RPBE gives a tetragonal Zr2CoCuSn2(100) slab (I-42d, #122) a RPBE ΔE_ads(*C) of 2.22 eV.